Simulation summary

Formula; Space group; System; Method; Result
Al4CuPtCa2; #38; -; r²SCAN; calculated band gap 0.00 eV
Tl2PdI2Cl2; Pmm2; -; r2SCAN+rVV10; "band centre from the valence band top (filled shells, I 5p) -1.93 eV; electrons per atom (filled shells, Cl 3p) 5.4; band centre from the valence band top (filled shells, Cl 3p) -2.97 eV"
ordered RbLiSe0.5S0.5; #99; -; r2SCAN+rVV10 shifted to the HSE06 gap; "refractive index at 589 nm (across c) 2.02; refractive index at 589 nm (along c) 2.03"
Au6MgSc; #12; -; r²SCAN; resistivity times mean free path along worst axis 14.9 ×10⁻¹⁶ Ω m²
Cu2CaF6; #139; -; r2SCAN+U; "nearest neighbours (Cu–F) 1.84 Å; nearest neighbours (Ca–F) 2.45 Å"
Au6AgSr2Ge; #12; -; r²SCAN; volume 23.7 Å³ per atom
FeCdC2O6; #148; spins ferromagnetic; r²SCAN; net moment 0.40 μB per atom
InNi2CuSb; #156; -; GGA-PBEsol; calculated band gap 0.00 eV
Fe3AsO6; #146; -; r2SCAN+U; "magnetisation with spins free to turn 0.00 T; net moment per magnetic atom with spins free to turn 0.00 μB"
Sr17Ge6N14; #2; -; r²SCAN; "nearest neighbours (Ge–N) 1.79 Å; nearest neighbours (Sr–N) 2.43 Å; nearest neighbours (Sr–Ge) 3.13 Å"
TiPuKO6; #163; -; r²SCAN; "energy above hull 105 meV/atom; cohesive energy 5.49 eV/atom; density 4.92 g/cm³; formation energy with spin-orbit coupling -2.691 eV/atom"
Sn2Au6Si; #14; -; r²SCAN; "electrons per atom (filled shells, Au 5d) 9.7; band centre from the Fermi level (filled shells, Au 5d) -4.94 eV; electrons per atom (filled shells, Sn 5s) 1.8; band centre from the Fermi level (filled shells, Sn 5s) -7.01 eV; electrons per atom (filled shells, Sn 5p) 2.6; band centre from the Fermi level (filled shells, Sn 5p) -3.76 eV"